First-principles data

Conduction-band electrons in cubic struvite analogue CsMgAsO4·6H2O was studied in HSE06 + SOC, where its Seebeck coefficient α for a doping density of 1e+18/cm³ at 300 K equals -404 μV/K, its Seebeck coefficient α for a doping density of 1e+19/cm³ at 300 K equals -213 μV/K and its Seebeck coefficient α for a doping density of 1e+20/cm³ at 300 K equals -69 μV/K. Within r2SCAN, MgAs2Se4 in C2/m is found to have a shear modulus G of 19.5 GPa, a modulus of elasticity in tension of 48.2 GPa, a Poisson's ratio of 0.23, a density of 4.92 g/cm³, an incompressibility K of 25.5 GPa and a universal anisotropic index of 1.8. orthorhombic ErNiAl4 in Cmcm was studied in r2SCAN, where its temperature coefficient of resistance (TCR) at 300 K equals 0.38 % per K, its electrical resistivity at 77 K equals 2.3 μΩ·cm, its resistivity of a 8 nm nanowire along the most favorable of the three axes at 300 K equals 23 μΩ·cm, its current-weighted MFP at 300 K equals 9.9 nm, its Drude relaxation time at 300 K equals 14 fs and its carrier thermal conductivity at 300 K according to the Wiedemann–Franz law equals 42 W/mK. orthorhombic BaCaIrAgN in Imma was studied in LAK (remark: doubtful: it includes the strain energy of another functional's geometry), where its formation energy from the elements equals -0.5 eV/atom. CoPt2O6 in P-31m was studied in r2SCAN+U, where its N(EF) with SOC equals 0.28 per eV per atom. Within HSE06, triclinic C10H12O8 in P-1 is found to have a calculated VBM–CBM gap of 4.5 eV. Nb2C in P-3m1 was studied in r2SCAN + SOC (remark: The undoped crystal's own electrons and holes change the coefficient by 10 μV/K or more up to 10²¹ per cm³ at 300 K, up to 10²¹ at 600 K and up to 10²¹ at 900 K, and the second set's often at heavier doping and lower temperature too. Those values, of which some even have their sign reversed, hang on the overlap, and on giving electrons and holes the same relaxation time. r2SCAN can close a real gap. HSE06 gives these bands no gap), where its intrinsic carrier density at 300 K equals 1.3e+21 cm^-3, its intrinsic carrier density at 600 K equals 1.4e+21 cm^-3 and its intrinsic carrier density at 900 K equals 1.7e+21 cm^-3. hexagonal ZrFeGa in P-62m was studied in r2SCAN, where its cell volume per atom equals 15 Å3/atom. Within r2SCAN, orthorhombic Sr2LaSi4 in Immm is found to have a compression modulus of 58 GPa. Within r2SCAN+rVV10, TlGaBr4 in P21/c is found to have a Tl 6s orbital occupancy per atom of 2.0, an occupied Tl 6s band centre relative to the VBM of -3.06 eV, a Tl 6p orbital occupancy per atom of 0.7, a Ga 4s orbital occupancy per atom of 0.9, an occupied Ga 4s band centre relative to the VBM of -7.04 eV and a Ga 4p orbital occupancy per atom of 1.6. monoclinic Na2TiS3 in C2/m was studied in DD-RSH-CAM, where its calculated VBM–CBM gap equals 2.5 eV. La4AgAl in P4/mmm was studied in GAM, where its DOS within ~0.2 eV of EF equals 1.433 states/eV per atom. Within r2SCAN, rhombohedral Na2SrSnS4 in R3c is found to have a bulk-to-shear modulus ratio of 1.80, a longitudinal elastic wave velocity (vl) of 4.06 km s⁻¹, a sound velocity vT (shear mode) of 2.29 km s⁻¹, a mean acoustic wave velocity of 2.55 km s⁻¹, a Debye temperature of 261 K and a κL,min of 0.57 W/mK. Within r2SCAN+rVV10, rhombohedral Ba2RhGa in R3m is found to have an avg. Bader vol. (Ba) of 47.1 Å3, an avg. Bader vol. (Rh) of 29.6 Å3 and an avg. Bader vol. (Ga) of 22.2 Å3. Sr2AlVO6 in Fm-3m was studied in r2SCAN, where its CBM effective mass equals 1.50 m_e. Conduction-band electrons in trigonal P in P-3m1 was studied in HSE06 + SOC, where its Seebeck coefficient α for a doping density of 1e+18/cm³ at 300 K equals -510 μV/K, its Seebeck coefficient α for a doping density of 1e+19/cm³ at 300 K equals -314 μV/K, its Seebeck coefficient α for a doping density of 1e+20/cm³ at 300 K equals -138 μV/K and its Seebeck coefficient α for a doping density of 1e+21/cm³ at 300 K equals -50 μV/K. Within HSE06, orthorhombic In3Ga3As2Sb4 in C222 (2 + 2 superlattice) is found to have a cell volume per atom of 24 Å3/atom. rhombohedral BiScTe3 in R3m was studied in r2SCAN+rVV10, where its c-axis κ_lat at 300 K from first-principles Boltzmann transport (r²SCAN) equals 0.97 W/mK, its MFP below which phonons contribute 50% of κ_lat at 300 K (r²SCAN, BTE) equals 36.4 nm and its r2SCAN BTE 4ph share of heat-carrying phonon scattering at T = 300 K equals 7.6 %. Mg16Cr3S19 in R3 was studied in HSE06, where its calculated direct band gap equals 1.80 eV. Within r2SCAN, Hf4PdC2 in Cmcm is found to have an avg. Bader vol. (Hf) of 13.9 Å3, an avg. Bader vol. (Pd) of 25.2 Å3 and an avg. Bader vol. (C) of 14.7 Å3. Within r2SCAN+rVV10, a BaZrN2(001)/hexagonal BN(0001) stack is found to have a work of separation per unit area of 0.386 J m⁻², a shortest distance across the interface of 3.29 angstrom and an interfacial dipole energy of 0.121 eV. Within r2SCAN, tetragonal HgFe(SCN)4 in I-4 is found to have a CBM effective mass of 1.90 m_e. CsKTiSe3 in C2/m was studied in r2SCAN+rVV10 shifted to the HSE06 gap, where its calculated onset–gap separation (E_onset − E_gap) equals 0.11 eV, its direct absorption onset at α = 10 μm⁻¹ equals 3.08 eV, its α at 589 nm (direct transitions only) equals 0.094 per μm and its theoretical maximum power conversion efficiency of a 0.5 μm thick solar cell from direct absorption equals 17.5 %. Within r2SCAN, monoclinic Cu2Ag3Au4 in C2/m is found to have a cell volume per atom of 16 Å3/atom.